At the r2SCAN level, sodalite (Na₄Al₃Si₃O₁₂Cl) (remark: signs depend on the cell's orientation) shows a bare electronic contribution to r41 of -0.25 pm/V.